First-principles data

trigonal Hg6Se5Te (space group #156) by SevenNet-0 (machine-learned potential) => unit-cell volume 382.4 Å³, number of formula units Z 1, volume per atom 31.86 Å³
Nb2S (space group P4/nmm) by BEEF-vdW => unit-cell volume 106.8 Å³, number of atoms in the cell 6
MnNiP (space group P-62m) by PBEsol => unit-cell volume 98.53 Å³, number of atoms in the cell 9
orthorhombic BiNO4 (space group #39) by r2SCAN+D3(BJ) => unit-cell volume 317.5 Å³, number of formula units Z 4
monoclinic SrCaMgSe3 (space group #15) by LDA => unit-cell volume 585.3 Å³, number of formula units Z 4
tetragonal NaYVO4 (space group #107) by PET-OMat-S (machine-learned potential) => unit-cell volume 170.7 Å³, number of formula units Z 2
tetragonal Zr2GeSiS2 (space group #115) by LAK => unit-cell volume 107.9 Å³, number of atoms in the cell 6, volume per atom 17.99 Å³
monoclinic HfZrN2S (space group #8) by MACE-MPA-0+D3(BJ) (machine-learned potential) => unit-cell volume (Z = 6) 416.2 Å³, volume per atom 13.87 Å³
LuTiB2O6 (space group R-3) by SevenNet-l3i5 (machine-learned potential) => unit-cell volume (hexagonal axes, 30 atoms) 313.5 Å³
trigonal aluminium arsenate (space group #152) by SevenNet-0 (machine-learned potential) => unit-cell volume (18 atoms) 260.9 Å³
tetragonal Zr2VReGe2 (space group #115) by LDA => unit-cell volume (Z = 1) 97.38 Å³
orthorhombic GaAl2As3 (space group #44) by PBEsol => unit-cell volume (12 atoms) 274.1 Å³, volume per atom 22.85 Å³